First-principles data

We ran DFT (r2SCAN) on GaZr3N2 in P63/mmc and found that its plasma frequency is 2.95 eV, its rms Fermi velocity is 3.23 ×10⁵ m/s, its resistivity times mean free path is 19.7 ×10⁻¹⁶ Ω m², its lowest plasma frequency is 2.82 eV, its highest plasma frequency is 3.02 eV and its resistivity times mean free path along best axis is 18.5 ×10⁻¹⁶ Ω m².

When YZrRuIr in P4mm is calculated with DFT (r2SCAN), the plasma frequency is 3.52 eV, the rms Fermi velocity is 5.90 ×10⁵ m/s, the resistivity times mean free path is 25.7 ×10⁻¹⁶ Ω m², the lowest plasma frequency is 3.45 eV, the highest plasma frequency is 3.65 eV and the resistivity times mean free path along best axis is 24.9 ×10⁻¹⁶ Ω m².

We ran DFT (r2SCAN) on intermetallic Ca3YAg4 in P4/mmm and found that its plasma frequency is 5.39 eV, its rms Fermi velocity is 6.05 ×10⁵ m/s, its resistivity times mean free path is 11.3 ×10⁻¹⁶ Ω m², its lowest plasma frequency is 5.19 eV, its highest plasma frequency is 5.48 eV and its resistivity times mean free path along best axis is 10.8 ×10⁻¹⁶ Ω m².

When intermetallic Pd5PtIn2 in Pbam is calculated with DFT (r2SCAN), the plasma frequency is 4.57 eV, the rms Fermi velocity is 4.17 ×10⁵ m/s, the resistivity times mean free path is 11.6 ×10⁻¹⁶ Ω m², the lowest plasma frequency is 4.47 eV, the highest plasma frequency is 4.69 eV and the resistivity times mean free path along best axis is 11.3 ×10⁻¹⁶ Ω m².

We ran DFT (r2SCAN) on intermetallic Ti3Sn in Pm-3n and found that its plasma frequency is 2.81 eV, its rms Fermi velocity is 3.06 ×10⁵ m/s, its resistivity times mean free path is 19.7 ×10⁻¹⁶ Ω m² and its spin polarisation of current is 18 %.

We ran DFT (r2SCAN) on Zr3NbBi in C2/m and found that its plasma frequency is 2.50 eV, its rms Fermi velocity is 2.72 ×10⁵ m/s, its resistivity times mean free path is 23.3 ×10⁻¹⁶ Ω m², its lowest plasma frequency is 1.97 eV, its highest plasma frequency is 3.17 eV and its resistivity times mean free path along best axis is 14.5 ×10⁻¹⁶ Ω m².

When the lanthanum copper silicide LaCu4Si2 in Cmmm is calculated with DFT (r2SCAN), the plasma frequency is 5.67 eV, the rms Fermi velocity is 8.11 ×10⁵ m/s, the resistivity times mean free path is 12.7 ×10⁻¹⁶ Ω m², the lowest plasma frequency is 5.25 eV, the highest plasma frequency is 6.24 eV and the resistivity times mean free path along best axis is 11.4 ×10⁻¹⁶ Ω m².

We ran DFT (r2SCAN) on intermetallic Ca5Ga2Al in I4/mcm and found that its plasma frequency is 2.31 eV, its rms Fermi velocity is 3.37 ×10⁵ m/s, its resistivity times mean free path is 33.1 ×10⁻¹⁶ Ω m², its lowest plasma frequency is 2.13 eV, its highest plasma frequency is 2.63 eV and its resistivity times mean free path along best axis is 27.7 ×10⁻¹⁶ Ω m².

We ran DFT (r2SCAN) on LaPt4B in P6/mmm and found that its plasma frequency is 3.89 eV, its rms Fermi velocity is 6.07 ×10⁵ m/s, its resistivity times mean free path is 21.2 ×10⁻¹⁶ Ω m², its lowest plasma frequency is 2.52 eV, its highest plasma frequency is 5.72 eV and its resistivity times mean free path along best axis is 10.6 ×10⁻¹⁶ Ω m².

When intermetallic MgPdZn4 in F-43m is calculated with DFT (r2SCAN), the plasma frequency is 4.01 eV, the rms Fermi velocity is 7.35 ×10⁵ m/s and the resistivity times mean free path is 23.0 ×10⁻¹⁶ Ω m².

When Y3RhPt2Al2Sn in Amm2 is calculated with DFT (r2SCAN), the plasma frequency is 3.72 eV, the rms Fermi velocity is 3.65 ×10⁵ m/s, the resistivity times mean free path is 15.0 ×10⁻¹⁶ Ω m², the lowest plasma frequency is 2.79 eV, the highest plasma frequency is 4.75 eV and the resistivity times mean free path along best axis is 9.72 ×10⁻¹⁶ Ω m².

We ran DFT (r2SCAN) on intermetallic YZnSn2 in P4/mmm and found that its plasma frequency is 7.10 eV, its rms Fermi velocity is 9.81 ×10⁵ m/s, its resistivity times mean free path is 10.5 ×10⁻¹⁶ Ω m², its lowest plasma frequency is 6.31 eV, its highest plasma frequency is 7.46 eV and its resistivity times mean free path along best axis is 9.67 ×10⁻¹⁶ Ω m².